Simulation summary

Crystal; Symmetry; System; Method; Directionally averaged electron mobility at 300 K [cm²/Vs]; μ_n (∥ stress, 300 K) [cm²/Vs]; Mean electron mobility transverse to the applied stress at 300 K [cm²/Vs]; one-third of the trace of the hole mobility tensor at 300 K [cm²/Vs]; Hole mobility along the stress direction at 300 K [cm²/Vs]; Mean transverse hole mobility μ_h (⊥ loading axis, T = 300 K) [cm²/Vs]
LiScC; F-43m; ε_[111] = -2%, uniaxial; PBEsol on HSE06 bands with spin–orbit coupling; 261.1; 243.9; 269.6; 68.91; 110.7; 47.99